crystal & space group & functional & result \\
\hline
Cd$_{2}$Hg$_{2}$CaS$_{5}$ & Imm2 & DFT-PBEsol & unit cell volume 519.4 Å³; number of formula units Z 2 \\
Cu$_{4}$ZrMg & F$\bar{4}$3m & PET-OMAD-S (machine-learned potential) & unit cell volume 338.1 Å³; number of atoms in the cell 24; volume per atom 14.09 Å³ \\
Mn$_{2}$CaSrO$_{2}$S$_{2}$ & P3m1 & DFT-r2SCAN & unit cell volume 150.3 Å³; number of formula units Z 1 \\
HgRh$_{2}$Mg$_{3}$ & C2/m & DFT-r2SCAN & unit cell volume 193.4 Å³; number of atoms in the cell 12 \\
rubidium mercury scandium telluride (RbHg$_2$ScTe$_4$) & I222, orthorhombic & DFT-r2SCAN & unit cell volume (Z = 2) 639.9 Å³ \\
CrTaGe & P$\bar{6}$2m & MACE-MPA-0 (machine-learned potential) & unit cell volume (Z = 3) 132.8 Å³ \\
(H$_{3}$O)$_{2}$SiF$_{6}$·2H$_{2}$O & P2$_{1}$/c & r2SCAN+rVV10 & unit cell volume (42 atoms) 351.1 Å³; volume per atom 8.360 Å³ \\
GaFe$_{2}$ & Cmmm & DFT-PBEsol & unit cell volume 71.04 Å³; number of atoms in the cell 6 \\